Compound	Symmetry	System	Theory	Result
VSe4	C2/c, No. 15	for T = 300 K	r2SCAN+rVV10	median heat-carrier speed in the least thermally conductive direction 0.99 km/s; median relaxation time of heat-carrying phonons along the lowest-κ direction 22 ps
barium metatantalate	C2/m, No. 12	for T = 300 K	DFT-r2SCAN	median heat-carrier speed in the least thermally conductive direction 1.4 km/s; median relaxation time of heat-carrying phonons along the lowest-κ direction 16 ps
ZrCa2O4	Pbam, No. 55	for T = 300 K	DFT-r2SCAN	median heat-carrier speed in the least thermally conductive direction 2.8 km/s; median relaxation time of heat-carrying phonons along the lowest-κ direction 9.9 ps
BaZnMnSe3	Cmcm	at 300 K	r2SCAN+rVV10	median heat-carrier speed in the least thermally conductive direction 1.1 km/s; median relaxation time of heat-carrying phonons along the lowest-κ direction 4.0 ps
MnGe2Se4	R-3m, No. 166	for T = 300 K	r2SCAN+rVV10	median heat-carrier speed in the least thermally conductive direction 1.3 km/s; median relaxation time of heat-carrying phonons along the lowest-κ direction 30 ps
CaAs2O6	P-31m	at 300 K	DFT-r2SCAN	median group velocity of heat-carrying phonons along the direction of highest thermal conductivity 3.2 km/s; median relaxation time τ of the heat carriers in the direction of maximum thermal conductivity 9.6 ps
B19 IrMo	-	for T = 600 K	DFT-r2SCAN	median heat-carrier speed in the least thermally conductive direction 1.6 km/s; median relaxation time of heat-carrying phonons along the lowest-κ direction 9.2 ps
silver aluminum diselenide	P-4m2, No. 115	for T = 300 K	r2SCAN+rVV10	median group velocity of heat-carrying phonons along the direction of highest thermal conductivity 2.0 km/s; median relaxation time τ of the heat carriers in the direction of maximum thermal conductivity 2.4 ps
scandium sesquitelluride	P2_1/m, No. 11	for T = 600 K	r2SCAN+rVV10	median group velocity of heat-carrying phonons along the direction of highest thermal conductivity 1.4 km/s; median relaxation time τ of the heat carriers in the direction of maximum thermal conductivity 8.8 ps
gallium(III) phosphite	P6_3/m, No. 176	for T = 600 K	DFT-r2SCAN	median group velocity of heat-carrying phonons along the direction of highest thermal conductivity 2.6 km/s; median relaxation time τ of the heat carriers in the direction of maximum thermal conductivity 1.8 ps
AgMnLa2As2O2	P-4m2, No. 115	for T = 600 K	DFT-r2SCAN	median group velocity of heat-carrying phonons along the direction of highest thermal conductivity 1.8 km/s; median relaxation time τ of the heat carriers in the direction of maximum thermal conductivity 2.2 ps
CaBa2Si4B2O14	I-42m, No. 121	for T = 300 K	DFT-r2SCAN	median velocity of the phonons responsible for heat conduction 2.5 km/s
Bi2MnSe4	C2/m	at 300 K	r2SCAN+rVV10	median heat-carrier speed in the least thermally conductive direction 1.1 km/s; median relaxation time of heat-carrying phonons along the lowest-κ direction 17 ps
Na2PtTeO6	P-31c	at 600 K	DFT-r2SCAN	median heat-carrier speed in the least thermally conductive direction 1.8 km/s; median relaxation time of heat-carrying phonons along the lowest-κ direction 6.1 ps
BaB2S4	P21/c	at 300 K	DFT-r2SCAN	median heat-carrier speed in the least thermally conductive direction 1.5 km/s; median relaxation time of heat-carrying phonons along the lowest-κ direction 16 ps
calcium nitride chloride	R-3m, No. 166	for T = 600 K	DFT-r2SCAN	median heat-carrier speed in the least thermally conductive direction 2.3 km/s; median relaxation time of heat-carrying phonons along the lowest-κ direction 2.9 ps
KAsO2	Pbcm	at 300 K	DFT-r2SCAN	median group velocity of heat-carrying phonons along the direction of highest thermal conductivity 2.6 km/s; median relaxation time τ of the heat carriers in the direction of maximum thermal conductivity 3.3 ps